Simulation summary

At the r2SCAN+rVV10 level, AcHICl (R3m, no. 160) shows a volume of 28 Å³/atom.

At the PBEsol0 level, Pt2Ge2TeS (P2_1, no. 4) shows a volume of 18 Å³/atom.